First-principles data

Within r2SCAN+rVV10, Sc₃SI₄Br₃ (space group P3m1, #156) is found to have an electron mass (in the ab plane) of 1.3 m_e.

C8H13NO3S (space group P21) was studied in r2SCAN+rVV10, where its electron mass (along [10−1]) equals 0.92 m_e, its electron mass (along b) equals 1.6 m_e and its electron mass (at 14° from [101]) equals 1.7 m_e.